DFT results

C₃Ge₂Si [P3m1, no. 156]; DFT (PBE); cell volume V (Z = 1): 69.75 Å³
KNa2P [R3m]; WC; cell volume V (hexagonal axes): 359.9 Å³; number of formula units Z: 3